Simulation summary

Formula & Symmetry & Method & Result \\
\hline
RbKPtSe2 & Imm2 & r2SCAN+rVV10 & a-axis hole mass mh,a 0.82 m₀; m*h,b 1.5 m₀; mh* (∥ c) 36 m₀ \\
Rb3PrSm2Te6 & C2/m & r2SCAN+rVV10 & m*h,b 0.39 m₀; a-axis hole mass mh,a 0.39 m₀; mh* (⊥ ab plane) 2.3 m₀ \\
CsK2B4PO10 & P-1 & DFT-r2SCAN & effective mass of holes at 9° to the bc-plane normal 17 m₀ \\
BaGeP2 & I-42d & r2SCAN+rVV10 & hole effective mass in the ab plane 0.64 m₀; mh* (∥ c) 0.27 m₀ \\
Mg(VO)4(PO4)4 & P1 & r2SCAN+U & a-axis hole mass mh,a 2.5 m₀ \\
C12H22Si2 & P2_1/c & r2SCAN+rVV10 & m*h,b 3.6 m₀; hole effective mass mh* at 6° from the (001) normal 4.4 m₀; effective hole mass along a direction 6° from the a axis 12 m₀ \\
RbMnAsCl6 & P312 & r2SCAN+U+rVV10 & hole effective mass in the ab plane 26 m₀ \\
Cs2LaGdS4 & P-3m1 & r2SCAN+rVV10 & hole effective mass in the ab plane 1.9 m₀; mh* (∥ c) 14 m₀ \\
EuPdSbO6 & P-31c & DFT-r2SCAN & hole effective mass in the ab plane 4.8 m₀; mh* (∥ c) 6.4 m₀ \\
CaCoSi4O10 & Ccce & r2SCAN+U & m*h,b 11 m₀; a-axis hole mass mh,a 11 m₀ \\
Cs3AlTi2O7 & C2/c & DFT-r2SCAN & effective mass of holes at 19° to the bc-plane normal 4.4 m₀; hole effective mass at 19 degrees from the crystallographic c direction 42 m₀; m*h,b 48 m₀ \\
β-PdCl2 & - & r2SCAN+rVV10 & hole effective mass in the ab plane 12 m₀; mh* (∥ c) 7.1 m₀ \\